PBEsol+DMFT gives MoPt (No. 51) (ε_biax = -2.4% in the (010) plane) a Sommerfeld coefficient γ of 4.934 mJ/(mol K²).
r2SCAN gives Zr₃Ni₆Si₅ (No. 59) an E_above_hull of 25 meV per atom, an E_coh of 5.70 eV/atom, a density of states at the Fermi energy of 0.47 per eV per atom, a γ_bare of 15.4 mJ/(mol K²) and a density of 6.76 g/cm3.
r2SCAN predicts that Co₇Pt (No. 225) has an E_above_hull of 49 meV per atom, an E_coh of 4.85 eV/atom, a density of states at the Fermi energy of 0.81 per eV per atom, a γ_bare of 15.28 mJ/(mol K²), a density of 10.9 g/cm3 and a formation energy per atom including spin-orbit coupling of -0.009 eV/atom.
PBEsol+DMFT predicts that TiMoVCrC2 (P4mm) has a Sommerfeld coefficient γ of 7.914 mJ/(mol K²).
r2SCAN predicts that B2 NiGa (No. 221) has an E_above_hull of 40 meV per atom, an E_coh of 4.11 eV/atom, a density of states at the Fermi energy of 0.40 per eV per atom, a γ_bare of 1.88 mJ/(mol K²) and a density of 8.95 g/cm3.
r2SCAN gives Co₂PdSe₄ (No. 12) an E_above_hull of 52 meV per atom, an E_coh of 3.68 eV/atom, a density of states at the Fermi energy of 0.51 per eV per atom, a γ_bare of 8.33 mJ/(mol K²) and a density of 7.23 g/cm3.
r2SCAN gives NbCo₄Zn (No. 216) an E_above_hull of 94 meV per atom, an E_coh of 4.50 eV/atom, a density of states at the Fermi energy of 1.14 per eV per atom, a γ_bare of 16.14 mJ/(mol K²) and a density of 8.82 g/cm3.
r²SCAN+rVV10 gives amorphous Sb22As19Se59 (remark: a learned potential made the glass) a phonon contribution to the entropy at 300 K of 5.26 k_B per atom and a zero-point vibrational energy (ZPVE) of 23.6 meV per atom.
PBEsol+DMFT gives the LaFeSi₂(11-20) surface (No. 166) (slab thickness = 7.8 Å) a Sommerfeld coefficient γ of 23.772 mJ/(mol K²).
r²SCAN+U+rVV10 gives Rb3KMn2Cl9 (P-3m1) an E_above_hull of 38 meV per atom, a density of states at the Fermi energy of 0.17 per eV per atom, a γ_bare of 5.9 mJ/(mol K²) and a density of 2.83 g/cm3.
r2SCAN gives LaRhAu₂ (No. 15) an E_above_hull of 24 meV per atom, an E_coh of 4.73 eV/atom, a density of states at the Fermi energy of 0.36 per eV per atom, a γ_bare of 3.40 mJ/(mol K²), a density of 12.48 g/cm3 and a formation energy per atom including spin-orbit coupling of -0.685 eV/atom.
r²SCAN+rVV10 gives GeSiS glass (atomic ratio Ge:Si:S = 48:16:36) (remark: a learned potential made the glass) a phonon contribution to the entropy at 300 K of 3.62 k_B per atom and a zero-point vibrational energy (ZPVE) of 42.0 meV per atom.
r2SCAN predicts that SrMg₃O₄ (No. 65) has a lowest optical phonon frequency at Γ (imaginary shown as negative) of 132.0 cm-1, an orientation-averaged linear thermal expansion coefficient α_L(300 K) of 17.01 ×10⁻⁶ K⁻¹, a Grüneisen parameter at 300 K of 2.379, a heat capacity C_p at 300 K of 167.44 J/(mol K) and a 298.15 K entropy of 157.12 J/(mol K).
r²SCAN+rVV10 predicts that strontium polonide (SrPo) (No. 225) has a vibrational entropy S_vib at T = 50 K of 21.4 J/(mol K), a vibrational entropy S_vib at T = 100 K of 48.0 J/(mol K), a vibrational entropy S_vib at T = 200 K of 80.0 J/(mol K), a vibrational entropy S_vib at T = 298 K of 99.6 J/(mol K), a vibrational entropy S_vib at T = 600 K of 134.2 J/(mol K) and a vibrational entropy S_vib at T = 1000 K of 159.6 J/(mol K).
PBEsol+DMFT gives Fe₂YO (No. 74) (uniaxial [010] strain of -1.5%) (remark: doubtful: the result may have an error that comes from the set-up or the analysis) a Sommerfeld coefficient γ of 57.44 mJ/(mol K²).
r2SCAN gives La₂Co₃PdAs₄ (No. 115) an E_above_hull of 40 meV per atom, an E_coh of 4.60 eV/atom, a density of states at the Fermi energy of 0.39 per eV per atom, a γ_bare of 9.3 mJ/(mol K²) and a density of 8.18 g/cm3.
a learned potential, harmonic, on a structure that the potential relaxed and DFT didn't gives Na₂Lu₄Si₈PN₁₇ (No. 8) an ω_upper/ω_lower of the lowest phonon gap (MLIP, 1 if none) of 1.01, a vibrational zero-point energy calculated with a machine learning force field of 95.2 meV per atom and a vibrational entropy at 298 K from a machine-learning potential of 464 J/(mol K).
r2SCAN gives FeCoSb₆ (No. 12) an E_above_hull of 26 meV per atom, an E_coh of 3.13 eV/atom, a density of states at the Fermi energy of 0.05 per eV per atom, a γ_bare of 0.96 mJ/(mol K²), a density of 7.41 g/cm3 and a formation energy per atom including spin-orbit coupling of -0.041 eV/atom.
r2SCAN gives BaSrAuGa (Amm2) an E_above_hull of 74 meV per atom, an E_coh of 3.10 eV/atom, a density of states at the Fermi energy of 0.78 per eV per atom, a γ_bare of 7.32 mJ/(mol K²), a density of 6.27 g/cm3 and a formation energy per atom including spin-orbit coupling of -0.592 eV/atom.
r2SCAN predicts that EuCu(CO₃)₂ (No. 15) has an E_above_hull of 0.0 meV per atom, an E_coh of 5.66 eV/atom, a density of states at the Fermi energy of 0.76 per eV per atom, a γ_bare of 17.9 mJ/(mol K²) and a density of 4.95 g/cm3.
PBEsol+DMFT gives Mo₂Si₃C₅ (No. 160) (ε_biax = +2% in the (0001) plane) a Sommerfeld coefficient γ of 9.15 mJ/(mol K²).
r2SCAN predicts that Sc₆WO₁₂ (No. 148) has a vibrational entropy S_vib at T = 50 K of 13 J/(mol K), a vibrational entropy S_vib at T = 100 K of 63 J/(mol K), a vibrational entropy S_vib at T = 200 K of 200 J/(mol K), a vibrational entropy S_vib at T = 298 K of 325 J/(mol K), a vibrational entropy S_vib at T = 600 K of 606 J/(mol K) and a vibrational entropy S_vib at T = 1000 K of 836 J/(mol K). In the lab, it shows a standard entropy of 351 J/(mol K).
PET-OMAD-S (machine-learned potential) predicts that CuAu-ordered CuInTe2 (P-4m2) has a lowest optical phonon frequency at Γ (imaginary shown as negative) of 42.65 cm-1, an orientation-averaged linear thermal expansion coefficient α_L(300 K) of 8.486 ×10⁻⁶ K⁻¹, a Grüneisen parameter at 300 K of 0.916, a heat capacity C_p at 300 K of 97.44 J/(mol K) and a 298.15 K entropy of 175.80 J/(mol K). Experimentally, CuInTe2 (I-42d) has a linear thermal expansion coefficient of 7.1 10⁻⁶/K and a standard entropy of 180.8 J/(mol K) (298 K, integrated from measured Cp, low-temperature calorimetry).
r2SCAN gives Tb11Pd4In9 (Cmmm) an E_above_hull of 0.0 meV per atom, a density of states at the Fermi energy of 0.50 per eV per atom, a γ_bare of 28.3 mJ/(mol K²), a density of 9.03 g/cm3 and a total magnetic moment μ_tot excluding 4f electrons of 0.35 μB per formula unit.
r2SCAN gives Pd₄Zn₂GaGe (No. 123) an E_above_hull of 76 meV per atom, an E_coh of 3.75 eV/atom, a density of states at the Fermi energy of 0.40 per eV per atom, a γ_bare of 7.44 mJ/(mol K²) and a density of 10.12 g/cm3.
r2SCAN predicts that Sc₄PS₄ (No. 87) has an E_above_hull of 83 meV per atom, an E_coh of 5.50 eV/atom, a density of states at the Fermi energy of 0.28 per eV per atom, a γ_bare of 5.85 mJ/(mol K²) and a density of 3.15 g/cm3.
r²SCAN+rVV10 predicts that tetragonal CsAuI₃ perovskite (No. 139) has a vibrational entropy S_vib at T = 50 K of 87.5 J/(mol K), a vibrational entropy S_vib at T = 100 K of 159.0 J/(mol K), a vibrational entropy S_vib at T = 200 K of 240.5 J/(mol K), a vibrational entropy S_vib at T = 298 K of 289.5 J/(mol K), a vibrational entropy S_vib at T = 600 K of 376.0 J/(mol K) and a vibrational entropy S_vib at T = 1000 K of 439.5 J/(mol K).
r2SCAN predicts that Ag₃Sn (No. 225) has an E_above_hull of 55 meV per atom, an E_coh of 2.91 eV/atom, a density of states at the Fermi energy of 0.22 per eV per atom, a γ_bare of 2.08 mJ/(mol K²), a density of 9.67 g/cm3 and a formation energy per atom including spin-orbit coupling of 0.058 eV/atom. Experiment gives Ag3Sn (Cu3Ti type (oP8), Pmmn) a density of 9.93 g/cm³. Experiment gives Ag3Sn (Pmmn) a formation enthalpy of -16.8 kJ/mol (298 K).
PBEsol+DMFT predicts that NiTi (No. 11) (under +2.4% shear between [100] and [010]) has a Sommerfeld coefficient γ of 2.842 mJ/(mol K²).
PBEsol+DMFT gives ZrFe₄Si₂ (No. 136) a Sommerfeld coefficient γ of 37.058 mJ/(mol K²).
r²SCAN+rVV10 predicts that RbMgScBr6 (P-31c) has a vibrational entropy S_vib at T = 50 K of 87.3 J/(mol K), a vibrational entropy S_vib at T = 100 K of 185.4 J/(mol K), a vibrational entropy S_vib at T = 200 K of 317.7 J/(mol K), a vibrational entropy S_vib at T = 298 K of 402.3 J/(mol K), a vibrational entropy S_vib at T = 600 K of 556.2 J/(mol K) and a vibrational entropy S_vib at T = 1000 K of 669.6 J/(mol K).
PET-OMAD-S (machine-learned potential) predicts that SnGe3O8 (Cmmm) has a lowest optical phonon frequency at Γ (imaginary shown as negative) of 105.9 cm-1, an orientation-averaged linear thermal expansion coefficient α_L(300 K) of 5.614 ×10⁻⁶ K⁻¹, a Grüneisen parameter at 300 K of 1.176, a heat capacity C_p at 300 K of 216.2 J/(mol K) and a 298.15 K entropy of 186.7 J/(mol K).